At the r²SCAN level, the point defect Na_i in LiMo2Na3O8 [P4_332] shows a binding energy of a single interstitial Na atom of -0.47 eV, a voltage for inserting one sodium atom of -0.47 V, a ΔV_rel(Na_i) of 25.0 Å3, a net cell magnetic moment change ΔM for one added Na atom of 1 Bohr magnetons and a V_onset for Na insertion of -0.47 V.